Computed values

Compound, Space group, Theory, AMSET electron drift mobility at T = 600 K [cm²/(V s)], "(S²σ)_max (n-type, T = 600 K, AMSET) [μW/(cm K²)]", "S (AMSET, ne = 10¹⁹ cm⁻³, T = 600 K) [μV K⁻¹]", "zT_max (n-type, 600 K, assumed κ_lat)", AMSET electron mobility along the second-best axis at 600 K [cm²/(V s)], Inverse electron lifetime due to polar phonons in the impurity-free crystal at 600 K [per ps]
tetragonal Be₂GeSiP₄, "I4̄, #82", "AMSET without the carriers' screening of phonons (r2SCAN's bands fitted to HSE06's, with spin-orbit coupling)", 193, 25.5, -279, 0.61, 206, 19.1
Mg3In2Se6, R3, "AMSET without the carriers' screening of phonons (r2SCAN's bands fitted to HSE06's, with spin-orbit coupling)", 54, 3.1, -198, 0.16, 58, 140.2